Computed values

* ZnCu2Ta (#123): r²SCAN wavelength at the reflectance minimum 490 nm, R at the reflectance dip 34 %